Computed values

r²SCAN run on Mg3HgSe4 (No. 25) finished: volume of the conventional unit cell = 215.9 Å³, number of formula units Z = 1, volume per atom = 26.99 Å³